Task: estimate the DFT (LDA) result for CaDy₃Ni₆P₆O₂ in P4mm.
Answer: bulk modulus B 138 GPa

Task: estimate the r2SCAN+SOC result for LuHf₃Pd₄ in Cm (remark: doubtful: it includes the strain energy of another functional's geometry).
Answer: E_form -0.7 eV/atom

Task: estimate the r2SCAN+rVV10 result for KBaLaBr6 in P-31c.
Answer: conduction-band density-of-states effective mass 37 m_0, NC (300 K) 5.6e+21 cm⁻³, energy difference between the first and second conduction bands 0.00 eV, effective mass of a hole (m*h) 4.0 m_0, hole DOS effective mass 4.9 m_0 and effective density of states in the valence band at 300 K 2.7e+20 cm⁻³

Q: What does DFT-r2SCAN give for La₂ScCrS₆ in P2₁/c?
A: The E_form is -2.1 eV/atom.

Q: What does HSE06+SOC give for Pt₃Ga₇ in Im3̄m?
A: The 300 K conductivity-to-relaxation-time ratio (undoped) is 510 ×10¹⁸ per Ω m s, the 600 K conductivity-to-relaxation-time ratio (undoped) is 510 ×10¹⁸ per Ω m s and the 900 K conductivity-to-relaxation-time ratio (undoped) is 500 ×10¹⁸ per Ω m s.

Q: What does DFT-r2SCAN give for Sr₂Ag₆ZnGa in C2/m?
A: The number of 4p electrons per gallium atom in filled states is 3.0 and the occupied Ga 4p band center relative to the Fermi level is -2.26 eV.

Q: What does DFT-r2SCAN give for Hf2FeCu in Fm-3m?
A: The ε2 at 0.5 eV excluding the intraband (Drude) term is 73, the ε2 at 0.75 eV excluding the intraband (Drude) term is 36, the ε2 at 1 eV excluding the intraband (Drude) term is 26, the ε2 at 1.25 eV excluding the intraband (Drude) term is 22, the ε2 at 1.5 eV excluding the intraband (Drude) term is 17 and the ε2 at 2 eV excluding the intraband (Drude) term is 16.

Task: estimate the DFT-HSE06 result for LiCaPaS₄ in Imma.
Answer: theoretical band-gap energy 2.8 eV

Q: What does DFT-r2SCAN give for YCo₅ in P6/mmm?
A: The net magnetic moment μ is 1.3 μ_B/atom.
Experiment gives it a saturation moment per atom of 1.35 μB.

Q: What does MACE-MPA-0 (machine-learned potential) give for Ba₂SiGeO₆ in Fm3̄m (remark: without LO-TO splitting)?
A: The highest-frequency Γ mode without LO–TO splitting is 611 cm⁻¹.

Task: estimate the r2SCAN+U result for Ni₃VO₄(AsO₄) in C2/m (at 600 K).
Answer: frequency at 50% cumulative lattice thermal conductivity for 100 nm grains 85 cm⁻¹ and frequency at 90% cumulative lattice thermal conductivity for 100 nm grains 185 cm⁻¹

Q: What does r2SCAN+rVV10 give for Sb in Pmma?
A: The C44 is 8.7 GPa, the C55 is 45.4 GPa and the C66 is 10.7 GPa.

Task: estimate the DFT-PBEsol result for CsCdCoH₆ in P312 (at 9 GPa).
Answer: theoretical minimum direct band gap 1.799 eV

Task: estimate the r2SCAN+rVV10 result for BaZn₂Sb₂ in Pnma (at 300 K).
Answer: median MFP of heat-carrying phonons 12 nm, median phonon group velocity (heat-carrying modes) 1.6 km/s and median relaxation time τ of the heat carriers 8.1 ps

Task: estimate the r2SCAN with HSE06 band edges result for a S vacancy (VS) in Cu₂CdGeSe₂S₂ in Fmm2 (in the growth that favours it most) (remark: further charges may be stable).
Answer: formation energy in the 0 charge state with the Fermi level at the valence band maximum 1.47 eV

Q: What does DFT-r2SCAN give for the (100) face of CaCr₂Al₂₀ in Fd3̄m (Ca (out of CaAl₄) termination above 4 Al)?
A: The work function Φ is 3.6 eV.

Task: estimate the DFT-HSE06 result for Sr₃WSe₆ in C2/m.
Answer: theoretical minimum direct band gap 0.625 eV

Task: estimate the DFT-r2SCAN result for Sr4NiPd3B4N4 in Pccm.
Answer: surface energy γ of the lowest-energy face in its most stable termination 0.62 J m-2 and WF of the most easily formed facet in its most stable termination 1.32 eV

Q: What does r2SCAN+rVV10 give for C₅H₅CdCl₃N₄ in P2₁/c?
A: The average QTAIM atomic volume of Cd is 15.8 Å3, the average QTAIM atomic volume of C is 8.8 Å3, the average QTAIM atomic volume of N is 14.6 Å3, the average QTAIM atomic volume of H is 4.8 Å3 and the average QTAIM atomic volume of Cl is 30.9 Å3.

Q: What does DFT-r2SCAN give for SrZn₂AsN in Cmcm?
A: The average electron effective mass is 0.20 m_0.

Task: estimate the PBE0 result for a B-on-N antisite defect next to a N vacancy (BN–VN) in h-BN in P6₃/mmc.
Answer: transition level ε(1+/0) measured from the VBM 2.53 eV

Task: estimate the DFT-HSE06 result for Co₃Ga₂Ge in Cmmm.
Answer: E_form -0.1 eV/atom

Q: What does DFT-r2SCAN give for Sc4Rh5Cu in P4/mmm (remark: metallic, and in good metals electrons carry most of the heat)?
A: The Pugh's ratio B/G is 2.36, the longitudinal elastic wave velocity (vl) is 5.55 km/s, the vt is 2.89 km/s, the mean acoustic wave velocity is 3.23 km/s, the Debye temperature θD is 384 K and the κ_min is 1.0 W/m-K.

Q: What does DFT-r2SCAN give for Ti₅Sn₃ in P6₃/mcm (at 600 K)?
A: The ω at 50% κph accumulation is 68 cm⁻¹ and the ω at 90% κph accumulation is 191 cm⁻¹.